| Formula | Space group | Theory | Result |
|---|---|---|---|
| Pt₄SrSb₆ | C2/c | r²SCAN | formation energy relative to the convex hull 0.0 meV per atom; E_coh 4.31 eV/atom; electronic DOS g(E_F) 0.009 per eV per atom; band-structure Sommerfeld coefficient γ_band 0.2 mJ/(mol K²); D_calc 9.83 g/cm3; energy of formation including the spin-orbit interaction -0.665 eV/atom |
| GaPd₄Si | Pnma | r²SCAN | formation energy relative to the convex hull 0.0 meV per atom; E_coh 4.65 eV/atom; electronic DOS g(E_F) 0.31 per eV per atom; band-structure Sommerfeld coefficient γ_band 4.32 mJ/(mol K²); D_calc 9.94 g/cm3 |
| ZnRhNi₆ | Fmmm | r²SCAN | formation energy relative to the convex hull 56 meV per atom; E_coh 4.41 eV/atom; electronic DOS g(E_F) 0.83 per eV per atom; band-structure Sommerfeld coefficient γ_band 15.68 mJ/(mol K²); D_calc 9.57 g/cm3 |
| AgOsTh₂ | P2₁/m | r²SCAN | formation energy relative to the convex hull 4 meV per atom; E_coh 6.01 eV/atom; electronic DOS g(E_F) 0.61 per eV per atom; band-structure Sommerfeld coefficient γ_band 5.76 mJ/(mol K²); D_calc 12.46 g/cm3; energy of formation including the spin-orbit interaction -0.289 eV/atom |
| IrTi₃O | I4/mcm | r²SCAN | formation energy relative to the convex hull 6 meV per atom; E_coh 6.40 eV/atom; electronic DOS g(E_F) 0.54 per eV per atom; band-structure Sommerfeld coefficient γ_band 6.40 mJ/(mol K²); D_calc 8.70 g/cm3; energy of formation including the spin-orbit interaction -1.596 eV/atom |
| AlFeSc₂ | P4/mmm | r²SCAN | formation energy relative to the convex hull 78 meV per atom; E_coh 4.32 eV/atom; electronic DOS g(E_F) 0.75 per eV per atom; band-structure Sommerfeld coefficient γ_band 7.08 mJ/(mol K²); D_calc 3.96 g/cm3 |
| NpPdCaSe₃ | P2₁/m | r²SCAN | formation energy relative to the convex hull 83 meV per atom; E_coh 4.60 eV/atom; electronic DOS g(E_F) 0.24 per eV per atom; band-structure Sommerfeld coefficient γ_band 3.36 mJ/(mol K²); D_calc 6.92 g/cm3; energy of formation including the spin-orbit interaction -1.541 eV/atom |
| Hf4RhIr3 | I4/mmm | r²SCAN | formation energy relative to the convex hull 88 meV per atom; E_coh 7.48 eV/atom; electronic DOS g(E_F) 0.62 per eV per atom; band-structure Sommerfeld coefficient γ_band 11.76 mJ/(mol K²); D_calc 16.52 g/cm3; energy of formation including the spin-orbit interaction -0.955 eV/atom |
| Zn₂Pd₉Hf | P4/mmm | r²SCAN | formation energy relative to the convex hull 44 meV per atom; E_coh 4.37 eV/atom; electronic DOS g(E_F) 0.83 per eV per atom; band-structure Sommerfeld coefficient γ_band 23.6 mJ/(mol K²); D_calc 11.7 g/cm3; energy of formation including the spin-orbit interaction -0.515 eV/atom |
| In₃ZnY₄ | P4/mmm | r²SCAN | formation energy relative to the convex hull 27 meV per atom; E_coh 3.71 eV/atom; electronic DOS g(E_F) 0.49 per eV per atom; band-structure Sommerfeld coefficient γ_band 9.20 mJ/(mol K²); D_calc 6.25 g/cm3 |
| LiYZn2Ge2 | P-3m1 | r²SCAN | formation energy relative to the convex hull 0.0 meV per atom; E_coh 3.28 eV/atom; electronic DOS g(E_F) 0.14 per eV per atom; band-structure Sommerfeld coefficient γ_band 1.92 mJ/(mol K²); D_calc 5.85 g/cm3 |
| Ga₄Au₃IrY₂ | P-4m2 | r²SCAN | formation energy relative to the convex hull 67 meV per atom; E_coh 4.38 eV/atom; electronic DOS g(E_F) 0.43 per eV per atom; band-structure Sommerfeld coefficient γ_band 10.1 mJ/(mol K²); D_calc 10.89 g/cm3; energy of formation including the spin-orbit interaction -0.708 eV/atom |
| AuPd₃Ba₂ | R-3m | r²SCAN | formation energy relative to the convex hull 40 meV per atom; E_coh 3.95 eV/atom; electronic DOS g(E_F) 0.57 per eV per atom; band-structure Sommerfeld coefficient γ_band 8.04 mJ/(mol K²); D_calc 9.84 g/cm3; energy of formation including the spin-orbit interaction -0.652 eV/atom |
| PuCrTl₂S₄ | P2/m | r²SCAN | formation energy relative to the convex hull 82 meV per atom; E_coh 3.96 eV/atom; electronic DOS g(E_F) 0.15 per eV per atom; band-structure Sommerfeld coefficient γ_band 2.80 mJ/(mol K²); D_calc 7.18 g/cm3; energy of formation including the spin-orbit interaction -1.081 eV/atom |
| InPdHf | P-62m | r²SCAN | formation energy relative to the convex hull 9 meV per atom; E_coh 4.89 eV/atom; electronic DOS g(E_F) 0.37 per eV per atom; band-structure Sommerfeld coefficient γ_band 2.64 mJ/(mol K²); D_calc 11.62 g/cm3; energy of formation including the spin-orbit interaction -0.601 eV/atom |
| AlPt₂Pd₆ | C2/m | r²SCAN | formation energy relative to the convex hull 39 meV per atom; E_coh 4.68 eV/atom; electronic DOS g(E_F) 1.18 per eV per atom; band-structure Sommerfeld coefficient γ_band 25.11 mJ/(mol K²); D_calc 13.15 g/cm3; energy of formation including the spin-orbit interaction -0.289 eV/atom |
| SnAlZnSc | Pmmm | r²SCAN | formation energy relative to the convex hull 58 meV per atom; E_coh 3.45 eV/atom; electronic DOS g(E_F) 0.39 per eV per atom; band-structure Sommerfeld coefficient γ_band 3.64 mJ/(mol K²); D_calc 5.72 g/cm3; energy of formation including the spin-orbit interaction -0.361 eV/atom |
| RhNb5Te12 | C2/m | r2SCAN+rVV10 | formation energy relative to the convex hull 59 meV per atom; E_coh 4.35 eV/atom; electronic DOS g(E_F) 0.44 per eV per atom; band-structure Sommerfeld coefficient γ_band 18.5 mJ/(mol K²); D_calc 7.11 g/cm3; energy of formation including the spin-orbit interaction -0.476 eV/atom |
| In₂Ca₃Si₄ | C2/m | r²SCAN | formation energy relative to the convex hull 143 meV per atom; E_coh 3.64 eV/atom; electronic DOS g(E_F) 0.18 per eV per atom; band-structure Sommerfeld coefficient γ_band 3.87 mJ/(mol K²); D_calc 3.65 g/cm3 |
| Sc₅Se₄S | I4/m | r²SCAN | formation energy relative to the convex hull 36 meV per atom; E_coh 5.19 eV/atom; electronic DOS g(E_F) 0.38 per eV per atom; band-structure Sommerfeld coefficient γ_band 8.9 mJ/(mol K²); D_calc 4.78 g/cm3 |
| AlZn | R-3m | r²SCAN | formation energy relative to the convex hull 24 meV per atom; E_coh 2.51 eV/atom; electronic DOS g(E_F) 0.29 per eV per atom; band-structure Sommerfeld coefficient γ_band 1.36 mJ/(mol K²); D_calc 5.03 g/cm3 |
| PdFeCa₂N | P4/mmm | r²SCAN | formation energy relative to the convex hull 47 meV per atom; E_coh 4.21 eV/atom; electronic DOS g(E_F) 0.12 per eV per atom; band-structure Sommerfeld coefficient γ_band 1.45 mJ/(mol K²); D_calc 4.70 g/cm3 |
| PtFeSe₄ | C2/m | r2SCAN+rVV10 | formation energy relative to the convex hull 68 meV per atom; E_coh 3.97 eV/atom; electronic DOS g(E_F) 0.34 per eV per atom; band-structure Sommerfeld coefficient γ_band 4.80 mJ/(mol K²); D_calc 7.77 g/cm3; energy of formation including the spin-orbit interaction -0.321 eV/atom |
| Pd₂Rh₅Ru | I4/mmm | r²SCAN | formation energy relative to the convex hull 45 meV per atom; E_coh 5.17 eV/atom; electronic DOS g(E_F) 1.24 per eV per atom; band-structure Sommerfeld coefficient γ_band 23.44 mJ/(mol K²); D_calc 12.29 g/cm3 |